DFT results

Ca2LiNTe in #123 | PBEsol+D3 | conventional cell volume 97.29 Å³ | number of atoms in the cell 5 | volume per atom 19.46 Å³